high-pressure UO3 by HSE06 hybrid DFT -> bulk modulus calculated with the HSE06 hybrid functional 89 GPa, elastic shear modulus μ at the HSE06 level 44 GPa, E (HSE06) 114 GPa